Compound & Space group & Case & Functional & Remark & Result & measured \\
\hline
Ge2 Lu1 Mn2 Ru2 Sc1 Si2 & C222, No. 21 & (1,1) superlattice & HSE06 hybrid DFT & - & magnetic moment per atom 0.60 μ_B/atom & - \\
In1 S4 Sb1 & P2/m, No. 10 & T/K = 300 & r2SCAN+rVV10 & - & κ$_{ph}$ 7.9 W/(m·K); lattice thermal conductivity κ$_{l}$ in the absence of isotopic disorder 7.9 W/(m·K); lattice thermal conductivity at a grain size of 100 nm 4.7 W/(m·K); phonon thermal diffusivity 4.8 mm²/s; heat capacity at constant volume (C$_{v}$) 1.64 MJ/(m³ K); heat-capacity-weighted anharmonic linewidth (% of frequency) 2.2 & - \\
Br1 H2 Tm1 & R$\bar{3}$m, No. 166 & - & r2SCAN+rVV10 & 4f levels left out & distance to the convex hull 0.0 meV/atom; density 7.05 g/cm^3 & - \\
ordered In$_{0.5}$Al$_{0.5}$N & Pm, No. 6 & - & DD-RSH-CAM & - & calculated widest DOS gap near the Fermi level E$_{F}$ 2.467 eV; calculated HOMO-LUMO energy gap ΔE$_{HL}$ 2.467 eV & In0.5Al0.5N (alloy, wurtzite, P63mc): optical gap = 2.56 eV (film, sputtered on sapphire, degenerate n-type 10^20-10^21 cm-3, Burstein-Moss shifted) \\
Co1 La4 Zn1 & F$\bar{4}$3m, No. 216 & - & r2SCAN meta-GGA & - & interband contribution to ε$_{2}$ at 0.5 eV 115; interband contribution to ε$_{2}$ at 0.75 eV 74; interband contribution to ε$_{2}$ at 1 eV 57; interband contribution to ε$_{2}$ at 1.25 eV 52; interband contribution to ε$_{2}$ at 1.5 eV 39; interband contribution to ε$_{2}$ at 2 eV 25 & - \\
pyrochlore Nd$_{2}$Tc$_{2}$O$_{7}$ & - & T/K = 300 & r2SCAN meta-GGA & - & 50% quantile of the κ$_{L}$-weighted phonon frequency distribution for a 100 nm grain size 74 cm-1; 90% quantile of the κ$_{L}$-weighted phonon frequency distribution for a 100 nm grain size 247 cm-1 & - \\
Au1 Cd1 Cu2 Sc4 & R$\bar{3}$m, No. 166 & - & HSE12s & - & calculated energy band gap 0.00 eV & - \\
O7 P2 Y1 & Pa$\bar{3}$, No. 205 & - & HSE06 hybrid DFT & - & calculated energy band gap 0.00 eV & - \\
C$_{26}$H$_{38}$N$_{6}$S$_{2}$ & P$\bar{1}$, No. 2 & - & r2SCAN+rVV10 & - & distance to the convex hull 136 meV/atom; energy of cohesion 4.59 eV/atom; density 1.33 g/cm^3 & - \\
Mg14MnVO16 & Pmmm & - & r2SCAN+U & - & distance to the convex hull 21 meV/atom; density 3.84 g/cm^3 & - \\
B1 Ba2 Pd6 Si1 & R$\bar{3}$m, No. 166 & - & r2SCAN meta-GGA & - & C11 120 GPa; C12 85.8 GPa; C13 95.1 GPa; C33 136 GPa; C44 23.0 GPa; C14 -7.3 GPa & - \\
Pt2 Si2 Tm1 & I4/mmm, No. 139 & - & r2SCAN meta-GGA & - & silicon electric field gradient (EFG) asymmetry parameter 0.00 & - \\
As5 Ir5 Ta4 & I$\bar{4}$, No. 82 & - & GGA-PBEsol & - & m$_{h}$* (harmonic average over directions) 0.767 m₀ & - \\
TaC in contact with 6H-SiC (000$\bar{1}$) & - & - & r2SCAN meta-GGA & - & specific interface energy γ$_{i}$ 1.89 J m-2 & - \\
As1 Be1 Ge1 P1 & I2$_{1}$2$_{1}$2$_{1}$, No. 24 & - & GGA-PBEsol & - & softest optical mode frequency at q = 0 (negative if unstable) 111.7 cm-1; κ$_{l}$,avg (300 K) 38.97 W/(m·K); κ$_{l}$,avg (300 K, no isotope scattering) 42.77 W/(m·K) & - \\
Hf3 Mg1 P4 & P2/c, No. 13 & - & r2SCAN meta-GGA & - & N(E$_{F}$) including spin-orbit coupling 0.33 per eV per atom; cohesive energy per atom with spin-orbit coupling (SOC) 5.39 eV/atom & - \\